DFT results

Within PBEsol, Ti₂GeSi₃ [Pmma] is found to have a volume of the unit cell (12 atoms) of 172.3 Å³.
UPdAl [P6̄2m] was studied in PBEsol, where its volume of the unit cell (Z = 3) equals 168.0 Å³.
Within r2SCANh, La16AgBiIn14O48 [P1] is found to have a volume of the unit cell of 1128 Å³ and a number of formula units Z of 1.
TaCoIr [Imma] was studied in PBEsol, where its volume of the unit cell equals 167.6 Å³, its number of atoms in the cell equals 12 and its volume per atom equals 13.97 Å³.
MnBe2 [Fd-3m] was studied in r2SCAN, where its volume of the unit cell equals 224.4 Å³, its number of atoms in the cell equals 24 and its volume per atom equals 9.350 Å³.
Zr₂SnH₃ [P4/nmm] was studied in r2SCAN, where its volume of the unit cell (Z = 2) equals 159.5 Å³.
spinel CoFe2O4 [Fd-3m] was studied in r2SCAN, where its volume of the unit cell (56 atoms) equals 596.5 Å³ and its volume per atom equals 10.65 Å³.
Within r2SCAN, BiMoN3 [Ama2] is found to have a volume of the unit cell (Z = 4) of 312.8 Å³.